Simulation summary

Zr2Co3Al (space group R-3m, no. 166), non-spin-polarized
functional: r2SCAN meta-GGA
crystallographic density Dx: 7.54 g/cc
energy of cohesion: 5.16 eV/atom
DOS at EF: 0.804 per eV per atom

amorphous Hf70Y30 oxide
functional: r²SCAN+rVV10
remark: a learned potential made the glass
mass density ρm: 8.22 g/cc